Simulation summary

When ordered Hg0.25Zn0.75O (space group Pmn2_1) is calculated with r²SCAN, the average phonon frequency is 286 1/cm, the Debye characteristic temperature from the first moment of the phonon spectrum is 548 K, the maximum phonon gap width Δω_max is 72 1/cm, the ZPVE is 53.2 meV/atom and the c_V(298 K) is 0.358 kJ/(kg K).
We ran r²SCAN on IrMgNd2O6 (space group P2_1/c) and found that its Nd phonon band center is 133 1/cm, its Mg phonon band center is 348 1/cm, its Ir phonon band center is 193 1/cm and its O phonon band center is 422 1/cm.
When Ca2LaNbO6 (space group Pc) is calculated with r²SCAN, the Ca phonon band center is 224 1/cm, the La phonon band center is 126 1/cm, the Nb phonon band center is 247 1/cm and the O phonon band center is 386 1/cm.
We ran r²SCAN on InPrO3 (space group Pnma) and found that its Pr phonon band center is 135 1/cm, its In phonon band center is 183 1/cm and its O phonon band center is 384 1/cm.
We ran r2SCAN+rVV10 on C2H7N4SBr (space group P-1) and found that its C phonon band center is 943 1/cm, its H phonon band center is 1678 1/cm, its N phonon band center is 690 1/cm, its S phonon band center is 243 1/cm and its Br phonon band center is 75 1/cm.
When BaMgS2O8 (space group R-3) is calculated with r²SCAN, the Ba phonon band center is 89 1/cm, the Mg phonon band center is 304 1/cm, the S phonon band center is 693 1/cm and the O phonon band center is 516 1/cm.
We ran r²SCAN on Sc3S (space group Cmcm) and found that its Sc phonon band center is 191 1/cm and its S phonon band center is 225 1/cm.
We ran r²SCAN on MgBaSi (space group Pnma) and found that its average phonon frequency is 160 1/cm, its Debye characteristic temperature from the first moment of the phonon spectrum is 306 K, its maximum phonon gap width Δω_max is 31 1/cm, its ZPVE is 29.7 meV/atom and its c_V(298 K) is 0.372 kJ/(kg K).
When ZrIr3B4 (space group P63/m) is calculated with r²SCAN, the Zr phonon band center is 197 1/cm, the Ir phonon band center is 140 1/cm and the B phonon band center is 500 1/cm.
We ran r²SCAN on Sc7BCl12 (space group R3) and found that its Sc phonon band center is 216 1/cm, its B phonon band center is 481 1/cm and its Cl phonon band center is 180 1/cm.
We ran r²SCAN on FeBiSe (space group Pbca) and found that its Bi phonon band center is 74 1/cm, its Fe phonon band center is 160 1/cm and its Se phonon band center is 135 1/cm.
When NbRb2F6 (space group P-3m1) is calculated with r²SCAN, the Rb phonon band center is 79 1/cm, the Nb phonon band center is 243 1/cm and the F phonon band center is 251 1/cm.
When AlGaBaS4 (space group P4/nbm) is calculated with r2SCAN+rVV10, the Ba phonon band center is 83 1/cm, the Ga phonon band center is 183 1/cm, the Al phonon band center is 341 1/cm and the S phonon band center is 246 1/cm.
We ran r2SCAN+rVV10 on BiAl2As (space group I-42d) and found that its Al phonon band center is 281 1/cm, its Bi phonon band center is 86 1/cm and its As phonon band center is 167 1/cm.
We ran r²SCAN on Ba3Si4 (space group P4_2/mnm) and found that its average phonon frequency is 169 1/cm, its Debye characteristic temperature from the first moment of the phonon spectrum is 324 K, its maximum phonon gap width Δω_max is 115 1/cm, its ZPVE is 31.4 meV/atom and its c_V(298 K) is 0.309 kJ/(kg K).
We ran r²SCAN on TlBS2 (space group R-3m) and found that its Tl phonon band center is 41 1/cm, its B phonon band center is 593 1/cm and its S phonon band center is 273 1/cm.
We ran r2SCAN+rVV10 on PdNiS4 (space group C2/c) and found that its average phonon frequency is 249 1/cm, its Debye characteristic temperature from the first moment of the phonon spectrum is 477 K, its maximum phonon gap width Δω_max is 42 1/cm, its ZPVE is 46.3 meV/atom and its c_V(298 K) is 0.443 kJ/(kg K).
We ran r2SCAN+rVV10 on BeZnTe2 (space group P-4m2) and found that its Zn phonon band center is 149 1/cm, its Be phonon band center is 411 1/cm and its Te phonon band center is 119 1/cm.
When K2PO3F (space group Pnma) is calculated with r²SCAN, the K phonon band center is 126 1/cm, the P phonon band center is 627 1/cm, the O phonon band center is 462 1/cm and the F phonon band center is 309 1/cm.
We ran r2SCAN+rVV10 on EuCsSiS4 (space group P2_12_12_1) and found that its Cs phonon band center is 54 1/cm, its Eu phonon band center is 97 1/cm, its Si phonon band center is 383 1/cm and its S phonon band center is 230 1/cm.
When Ag2SO4 (space group I-42m) is calculated with r²SCAN, the Ag phonon band center is 82 1/cm, the S phonon band center is 648 1/cm and the O phonon band center is 478 1/cm.
When V4Ba3O13 (space group C2/c) is calculated with r²SCAN, the Ba phonon band center is 90 1/cm, the V phonon band center is 414 1/cm and the O phonon band center is 414 1/cm.
When α-Sm2S3 (space group Pnma) is calculated with r²SCAN, the Sm phonon band center is 110 1/cm and the S phonon band center is 231 1/cm.
When BaMn2FeSi2O9 (space group C2) is calculated with r2SCAN+U, the Ba phonon band center is 106 1/cm, the Mn phonon band center is 208 1/cm, the Fe phonon band center is 272 1/cm, the Si phonon band center is 594 1/cm and the O phonon band center is 464 1/cm.